DFT results

Fr5Rb3F8 (francium rubidium fluoride) (No. 166)
functional: DFT (r2SCAN)
mean Bader charge (Fr): 0.90 e
mean Bader charge (Rb): 0.89 e
mean Bader charge (F): -0.90 e

YPaS4 (yttrium protactinium sulfide) (No. 12)
functional: r2SCAN+rVV10
mean Bader charge (Y): 2.03 e
mean Bader charge (Pa): 2.35 e
mean Bader charge (S): -1.10 e

intermetallic Ba2ScZn3Sn4 (No. 115)
functional: DFT (r2SCAN)
mean Bader charge (Ba): 1.24 e
mean Bader charge (Sc): 1.43 e
mean Bader charge (Zn): -0.13 e
mean Bader charge (Sn): -0.88 e

MgTi2O4 (magnesium titanium oxide) (No. 1)
functional: r2SCAN+U
mean Bader charge (Mg): 1.75 e
mean Bader charge (Ti): 2.03 e
mean Bader charge (O): -1.45 e

V3ICl7 (No. 156)
functional: r2SCAN+U+rVV10
mean Bader charge (V): 1.62 e
mean Bader charge (I): -0.42 e
mean Bader charge (Cl): -0.63 e

V5(PO4)2(P2O7)2 (No. 14)
functional: r2SCAN+U
mean Bader charge (V): 1.96 e
mean Bader charge (P): 3.89 e
mean Bader charge (O): -1.51 e

CaBiRh2O6 (calcium bismuth rhodium oxide) (No. 146)
functional: DFT (r2SCAN)
mean Bader charge (Ca): 1.62 e
mean Bader charge (Bi): 2.03 e
mean Bader charge (Rh): 1.44 e
mean Bader charge (O): -1.09 e

barium metaniobate (No. 55)
functional: DFT (r2SCAN)
mean Bader charge (Ba): 1.67 e
mean Bader charge (Nb): 2.86 e
mean Bader charge (O): -1.23 e

CuZrTe2 (copper zirconium telluride) (No. 11)
functional: r2SCAN+rVV10
mean Bader charge (Cu): 0.14 e
mean Bader charge (Zr): 1.55 e
mean Bader charge (Te): -0.85 e

MoNi2Ir (Pnma)
functional: DFT (r2SCAN)
mean Bader charge (Mo): 0.99 e
mean Bader charge (Ni): -0.09 e
mean Bader charge (Ir): -0.81 e

LiV2O3(PO4) (No. 4)
functional: r2SCAN+U
mean Bader charge (Li): 0.91 e
mean Bader charge (V): 2.23 e
mean Bader charge (P): 3.90 e
mean Bader charge (O): -1.32 e

Rb3PS4 (Pnma)
functional: r2SCAN+rVV10
mean Bader charge (Rb): 0.82 e
mean Bader charge (P): 1.59 e
mean Bader charge (S): -1.01 e

intermetallic V2RhPd6 (No. 12)
functional: DFT (r2SCAN)
mean Bader charge (V): 1.25 e
mean Bader charge (Rh): -0.39 e
mean Bader charge (Pd): -0.35 e

intermetallic Mn3Rh5 (No. 38)
functional: DFT (r2SCAN)
mean Bader charge (Mn): 0.78 e
mean Bader charge (Rh): -0.47 e

Tl2MnSnTe4 (I-42m)
functional: r2SCAN+rVV10
mean Bader charge (Tl): 0.49 e
mean Bader charge (Mn): 0.96 e
mean Bader charge (Sn): 0.78 e
mean Bader charge (Te): -0.68 e

Mn5Si3 (manganese silicide) (No. 107)
functional: DFT (r2SCAN)
mean Bader charge (Mn): 0.25 e
mean Bader charge (Si): -0.42 e

C5H7BClNO2 (No. 7)
functional: r2SCAN+rVV10
mean Bader charge (C): 0.08 e
mean Bader charge (H): 0.32 e
mean Bader charge (B): 2.31 e
mean Bader charge (O): -1.44 e
mean Bader charge (N): -1.36 e
mean Bader charge (Cl): -0.75 e

Hf3NiP2 (hafnium nickel phosphide) (No. 62)
functional: DFT (r2SCAN)
mean Bader charge (Hf): 1.38 e
mean Bader charge (Ni): -0.76 e
mean Bader charge (P): -1.68 e

intermetallic Ca2NiCu3Ga4 (No. 115)
functional: DFT (r2SCAN)
mean Bader charge (Ca): 1.41 e
mean Bader charge (Ni): -0.49 e
mean Bader charge (Cu): -0.55 e
mean Bader charge (Ga): -0.17 e

Ca12Co7FeO24 (calcium cobalt iron oxide) (No. 3)
functional: r2SCAN+U
mean Bader charge (Ca): 1.58 e
mean Bader charge (Co): 1.49 e
mean Bader charge (Fe): 1.80 e
mean Bader charge (O): -1.30 e

intermetallic RuPd4Pt5 (No. 123)
functional: DFT (r2SCAN)
mean Bader charge (Ru): 0.42 e
mean Bader charge (Pd): 0.12 e
mean Bader charge (Pt): -0.18 e

SrCr3(P2O7)2 (No. 14)
functional: r2SCAN+U
mean Bader charge (Sr): 1.74 e
mean Bader charge (Cr): 1.56 e
mean Bader charge (P): 3.88 e
mean Bader charge (O): -1.57 e

CdAl2SeS3 (No. 1)
functional: DFT (r2SCAN)
mean Bader charge (Cd): 0.93 e
mean Bader charge (Al): 2.32 e
mean Bader charge (Se): -1.31 e
mean Bader charge (S): -1.42 e

HfNb5C6 (C2/m)
functional: DFT (r2SCAN)
mean Bader charge (Hf): 2.04 e
mean Bader charge (Nb): 1.85 e
mean Bader charge (C): -1.88 e